First-principles data

Compound & Space group & Functional & Resistivity of a square wire of width 8 nm at 300 K [μΩ cm] \\
\hline
Rh₃Tc & P3̄m1 & DFT (PBEsol) & 12.3 \\
Pd3HgPbS2 & R-3m & DFT (PBEsol) & 76.7 \\
ordered ZrGa₀.₅Al₂.₅ & Immm & DFT (PBEsol) & 26.5 \\
Al₂Pt₃Ba & P6/mmm & DFT (PBEsol) & 11.2 \\
Pd₂IrLi₃ & P6̄m2 & DFT (PBEsol) & 8.1 \\
PtTeSe & P3m1 & DFT (PBEsol) & 46.5 \\
Cd₂Lu & P6/mmm & DFT (PBEsol) & 18.1 \\
BaSrPt & R3m & DFT (PBEsol) & 73.5 \\